DFT results

AuGa2Se4 in P-42m by TM -> mean density of states in a window of roughly ±0.4 eV centred on E_F 0.455 states/eV per atom
tetragonal Co2B(101) deposited on trigonal NiTe2(0001) by r²SCAN+rVV10 -> ideal work of separation (W_sep) 1.83 J/m2, shortest interatomic distance across the interface 2.42 angstrom, contact potential difference Φ(film) − Φ(substrate) -0.0510 eV
K2Na2Sb2F10·3H2O in Cmcm by DFT-HSE06 -> calculated smallest valence-to-conduction band separation at the same k-point 6.13 eV, bandgap calculated with spin–orbit coupling (SOC) 6.03 eV, calculated lowest direct energy gap with spin–orbit effects 6.10 eV
HfTi5Fe6 in Cmmm by DFT-r2SCAN -> electronic DOS at the Fermi energy 0.17 per eV per atom